Simulation summary

| Formula | Space group | Theory | Result |
|---|---|---|---|
| hexagonal barium mercury oxide BaHgO<sub>2</sub> | P6<sub>3</sub>/mmc, No. 194 | PBEsol | cell volume (Z = 2) 186.1 Å³ |
| monoclinic Ga<sub>3</sub>Al<sub>3</sub>As<sub>3</sub>Bi<sub>2</sub>Sb | Cm, No. 8 | MACE-MPA-0 (machine-learned potential) | cell volume 655.6 Å³; number of formula units Z 2 |